r2SCAN+rVV10 gives AlPSe4 (P222) a V/N of 28.3 Å³/atom.

r2SCAN + SOC gives holes in Ba3V2Se8 (R-3m) (remark: The undoped crystal's own electrons and holes change the coefficient by 10 μV/K or more up to 10¹⁸ per cm³ at 900 K, and the second set's often at heavier doping and lower temperature too. Those values hang on the gap, and on giving electrons and holes the same relaxation time. r2SCAN usually makes a gap too narrow. HSE06 gives these bands a gap of 1.50 eV) a largest ratio of power factor to scattering time at room temperature of 7.3 ×10¹⁰ W/(m K² s), a largest ratio of power factor to scattering time at 600 K of 20 ×10¹⁰ W/(m K² s) and a largest ratio of power factor to scattering time at 900 K of 32 ×10¹⁰ W/(m K² s).

r2SCAN+rVV10 gives a random alloy of Sn0.857Cr0.143Se2 (P-3m1) a formation energy per atom of -0.46 eV per atom.

AM05 gives L12 TmIn<sub>3</sub> a formation energy per atom of -0.42 eV per atom.

r2SCAN+rVV10 gives monoclinic Cs<sub>2</sub>Gd<sub>6</sub>N<sub>2</sub>Te<sub>7</sub> (C2/m, No. 12) (temp. 600 K) a median phonon mean free path for heat conduction of 8.0 nm, a median v<sub>g</sub> of heat-carrying phonons of 1.5 km/s and a median τ of heat-carrying phonons of 5.6 ps.

HSE gives trigonal intermetallic Li<sub>3</sub>PrBi<sub>2</sub> (P-3m1, No. 164) an electrical conductivity per relaxation time σ/τ of the undoped material at room temperature of 3.1 ×10¹⁸ per Ω m s, an electrical conductivity per relaxation time σ/τ of the undoped material at 600 K of 6.3 ×10¹⁸ per Ω m s and an electrical conductivity per relaxation time σ/τ of the undoped material at 900 K of 11 ×10¹⁸ per Ω m s.

r2SCAN+D3(BJ)-ATM predicts that monoclinic Ca<sub>2</sub>MgB<sub>2</sub>O<sub>6</sub> (C2/m, No. 12) has a m<sub>e</sub>* of 0.94 m₀.

AM05+U predicts that CaNi2P2 (I4/mmm) has a calculated bandgap of 0.00 eV.